Simulation summary

When ZnSnO3 (zinc metastannate) (C2/m) is calculated with MACE-MPA-0 (machine-learned potential), the unit cell volume is 255.1 Å³ and the number of atoms in the cell is 20.
We ran DFT-PBEsol on VWTaO6 (P42nm) (remark: not the ground state; doubtful) and found that its cell volume (Z = 2) is 195.6 Å³.
When antifluorite magnesium stannide (Fm-3m) is calculated with DFT-PBEsol, the unit cell volume (Z = 4) is 306.8 Å³.
We ran DFT (r2SCAN) on V2Ru5Si (Pbam) and found that its cell volume (16 atoms) is 210.2 Å³ and its volume per atom is 13.14 Å³.
We ran DFT (r2SCAN) on WMoO5 (I4mm) and found that its volume of the conventional unit cell (14 atoms) is 247.7 Å³.
When GaInN2 (R-3m) is calculated with WC, the unit-cell volume (hexagonal axes) is 135.0 Å³ and the number of formula units Z is 3.
We ran DFT (r2SCAN) on TiPt5 (Cmmm) and found that its conventional cell volume is 181.8 Å³ and its number of atoms in the cell is 12.
We ran AM05 on CaZn2P2 (P-3m1) and found that its unit cell volume (5 atoms) is 92.50 Å³.
When Np4Zr5C5N4 (I4/mmm) is calculated with DFT (r2SCAN), the volume of the conventional unit cell is 499.3 Å³ and the number of atoms in the cell is 36.
We ran r2SCAN+rVV10 on ZnBe4Te5 (C2) and found that its unit cell volume (Z = 4) is 938.0 Å³.
We ran DFT (LDA) on CdInN (P4/nmm) and found that its unit-cell volume is 98.39 Å³ and its number of atoms in the cell is 6.
When RbZnCdBO3Cl2 (R3) is calculated with hybrid DFT (HSE06), the cell volume V (hexagonal axes) is 645.3 Å³ and the number of atoms in the cell is 27.
We ran DFT (r2SCAN) on Co3Ga (Fm-3m) and found that its volume of the conventional unit cell (16 atoms) is 182.7 Å³.
When Si (silicon) is calculated with DFT-PBE, the volume of the unit cell (8 atoms) is 163.5 Å³ and the volume per atom is 20.44 Å³.
We ran DFT (r2SCAN) on ScTi4Co5 (P4/mmm) and found that its unit cell volume is 137.8 Å³ and its number of atoms in the cell is 10.
We ran DFT (r2SCAN) on ThNi4B (P6/mmm) and found that its unit-cell volume (Z = 2) is 152.5 Å³.